Formula	Symmetry	Functional	Result
LaScZrPt2	F222	MS-B86bl	volume of the unit cell 461.4 Å³; number of formula units Z 4
C5H9NO6S	P-1	rVV10	volume of the unit cell (44 atoms) 422.9 Å³
Mn2GeRuO6	R3	r²SCAN	volume of the unit cell (hexagonal axes) 315.9 Å³; number of formula units Z 3; volume per atom 10.53 Å³
PdCoNi4	Pmmm	MACE-MPA-0 (machine-learned potential)	volume of the unit cell 70.64 Å³; number of formula units Z 1; volume per atom 11.77 Å³
Mn3Ga9Si	P63/mmc	r²SCAN	volume of the unit cell 392.6 Å³; number of atoms in the cell 26
Zr2Si3C4Ge	I-4m2	r²SCAN	volume of the unit cell 289.6 Å³; number of atoms in the cell 20
PtNi3Zn4	R3	PBE	volume of the unit cell (hexagonal axes) 317.7 Å³; number of formula units Z 3
Mn3PtS8	R-3m	rVV10	volume of the unit cell (hexagonal axes) 692.6 Å³; number of formula units Z 3; volume per atom 19.24 Å³